DFT results

At the PET-OMat corrected by r2SCAN, by heating in classical dynamics level, Zr4MnCa3F24 [Pm-3m, no. 221] shows a temperature of its mean structure's first change of symmetry in dynamics under a potential corrected by DFT of 225 K.